Simulation summary

formula & space group & system & functional & harmonic heat capacity at 298 K by r2SCAN [J/(mol K)] \\
\hline
Mg2HgZnS4 (magnesium mercury zinc sulfide) & #121 & element: Zn & r2SCAN, harmonic, at constant volume & 179.2 \\
Ti2Ge2N & #194 & - & r2SCAN, harmonic, at constant volume & 106.0 \\
Mn-Ga compound MnGa2 & #123 & - & r2SCAN, harmonic, at constant volume & 69.9 \\
Hg2AgBSe4 & #82 & - & r2SCAN, harmonic, at constant volume & 184.0 \\